We ran r2SCAN+rVV10 with HSE06 band edges on rhombohedral Ba2SeS (R-3m) and found that its p-type pinning level above the valence band edge is -0.26 eV and its n-type doping limit (E_CBM − E_F) is -1.61 eV. We ran r2SCAN+rVV10 with HSE06 band edges on tetragonal Li2KAsSe4 (I-42m) and found that its p-type pinning level above the valence band edge is 0.41 eV and its n-type doping limit (E_CBM − E_F) is 0.00 eV.